With PBEsol+DMFT, we obtain for AuCd-type NbPt an electronic heat capacity coefficient γ of 4.242 mJ/(mol K²).
With DFT-r2SCAN, we obtain for ThRh2Cd [P4/mmm, No. 123] an energy above hull of 0.0 meV/atom, a cohesive energy of 5.18 eV/atom, a states at Fermi level of 0.23 per eV per atom, an unenhanced Sommerfeld coefficient of 2.12 mJ/(mol K²), a density of 12.04 g/cm³ and a formation energy with spin-orbit coupling of -0.729 eV/atom.
With DFT-r2SCAN, we obtain for TaNb7 [I4/mmm] an energy above hull of 3 meV/atom, a cohesive energy of 6.62 eV/atom, a states at Fermi level of 1.40 per eV per atom, an unenhanced Sommerfeld coefficient of 26.40 mJ/(mol K²), a density of 9.57 g/cm³ and a formation energy with spin-orbit coupling of -0.001 eV/atom.
Calculations on RuIr2ZnGa2Ge2 [Pnn2, No. 34] with r²SCAN, harmonic, at constant volume yield a harmonic heat capacity at 298 K by r2SCAN of 187.2 J/(mol K).
Calculations on La3SeS2 [Immm, No. 71] with r²SCAN+rVV10 yield an energy above hull of 11 meV/atom, a cohesive energy of 5.98 eV/atom, a states at Fermi level of 0.59 per eV per atom, an unenhanced Sommerfeld coefficient of 8.34 mJ/(mol K²) and a density of 5.92 g/cm³.
With DFT-r2SCAN, we obtain for La2Mg3Sn2 [C2/m, No. 12] an energy above hull of 80 meV/atom, a cohesive energy of 3.31 eV/atom, a states at Fermi level of 0.65 per eV per atom, an unenhanced Sommerfeld coefficient of 10.78 mJ/(mol K²), a density of 5.06 g/cm³ and a formation energy with spin-orbit coupling of -0.528 eV/atom.
With DFT-r2SCAN, we obtain for La3Al2Ge2 [C2/m, No. 12] an energy above hull of 50 meV/atom, a cohesive energy of 4.58 eV/atom, a states at Fermi level of 0.51 per eV per atom, an unenhanced Sommerfeld coefficient of 8.40 mJ/(mol K²) and a density of 5.48 g/cm³.
Calculations on YNi4Ga [P-6m2, No. 187] with DFT-r2SCAN yield an energy above hull of 42 meV/atom, a cohesive energy of 4.69 eV/atom, a states at Fermi level of 0.64 per eV per atom, an unenhanced Sommerfeld coefficient of 9.12 mJ/(mol K²) and a density of 7.85 g/cm³.
With DFT-r2SCAN, we obtain for LaBi2O4I [P4/mmm, No. 123] a vibrational entropy (50 K) of 34.4 J/(mol K), a vibrational entropy (100 K) of 89.6 J/(mol K), a vibrational entropy (200 K) of 178.4 J/(mol K), a vibrational entropy (298 K) of 244.8 J/(mol K), a vibrational entropy (600 K) of 374.4 J/(mol K) and a vibrational entropy (1000 K) of 474.4 J/(mol K).
With DFT-r2SCAN, we obtain for K2Zr(IO3)6 [R-3, No. 148] a vibrational entropy (50 K) of 78 J/(mol K), a vibrational entropy (100 K) of 227 J/(mol K), a vibrational entropy (200 K) of 478 J/(mol K), a vibrational entropy (298 K) of 672 J/(mol K), a vibrational entropy (600 K) of 1080 J/(mol K) and a vibrational entropy (1000 K) of 1409 J/(mol K).
With DFT-r2SCAN, we obtain for Ni39W61 glass (remark: a learned potential made the glass; some cells are partly ordered) a states at Fermi level of 0.80 per eV per atom and a bare Sommerfeld coefficient of 2.3 ×10⁻⁴ k_B/K per atom.
With DFT-r2SCAN, we obtain for YbAg3Al2 [Cmmm, No. 65] an energy above hull of 0.0 meV/atom, a cohesive energy of 3.25 eV/atom, a states at Fermi level of 0.57 per eV per atom, an unenhanced Sommerfeld coefficient of 8.04 mJ/(mol K²), a density of 7.93 g/cm³ and a formation energy with spin-orbit coupling of -0.286 eV/atom.